First-principles data

Q: What does DFT-r2SCAN give for the (110) surface plane of pyrite-type GeN2 (terminated by N over Ge2N2, from the bulk band edges)?
A: The surface ionization energy is 6.0 eV.

Q: What does DFT-HSE06 give for the (001) surface plane of tetragonal scheelite VBiO4 (space group I4_1/a, no. 88) (terminated by 2 O over BiV, from the bulk band edges)?
A: The surface ionization energy is 7.9 eV.